TlGeBr2Cl [Cm]; r2SCAN+rVV10; mean electron effective mass: 0.28 electron masses
Ni2RhAl [P4/mmm]; DFT-HSE06 (remark: doubtful: it relaxed to a cell whose proportions differ from the given one's by over 8%); net magnetic moment: 0.39 μB per atom
K$_{4}$Na$_{2}$Si$_{6}$O$_{15}$ [No. 15]; DFT-r2SCAN; energy above hull: 4 meV/atom; cohesive energy: 5.56 eV/atom; density: 2.50 g/cm³
P63/mmc SrIn2P2(0001) on Fm-3m SrF2(111); r2SCAN+rVV10; work of separation: 0.406 J/m²; shortest distance across: 3.31 Å; interface dipole: 0.327 eV
LaCuZnGe$_{2}$ [No. 119]; DFT-r2SCAN; wavelength (dip in reflectance): 560 nm; reflectance (dip in reflectance): 51 %
Gd$_{3}$SbO$_{7}$ [No. 63], 121Sb Mössbauer spectrum; DFT-r2SCAN; isomer shift against InSb (Sb): 8.03 mm/s; quadrupole coupling (Sb): -5.86 mm/s; field gradient Vzz (Sb): 13.4 ×10²¹ V/m²; field gradient's asymmetry (Sb): 0.32
SnGe$_{5}$SeTe$_{5}$ [No. 8]; DFT-HSE06; calculated smallest direct gap: 0.850 eV
RbSF$_{5}$ [No. 62]; DFT-r2SCAN; distance to the next valence band: 0.00 eV
ScPt$_{2}$Cu [No. 123]; DFT-r2SCAN; resistivity times mean free path along worst axis: 38.4 ×10⁻¹⁶ Ω m²
V$_{2}$W$_{3}$Mo$_{2}$ [No. 12]; DFT-r2SCAN; states at the Fermi level: 0.46 per eV per atom
Zr$_{2}$HfN [No. 194]; HSEsol; volume: 17.4 Å³ per atom
Nb$_{8}$O$_{3}$(PO$_{4}$)(P$_{2}$O$_{7}$)$_{7}$ [No. 1]; DFT-r2SCAN; electron density of states mass: 5.1 m_e; effective density of conduction states at 300 K: 2.9e+20 per cm³; distance to the next conduction band of its spin: 0.00 eV; distance to the conduction bottom of the other spin: 0.04 eV; hole mass: 7.6 m_e; hole density of states mass: 4.3 m_e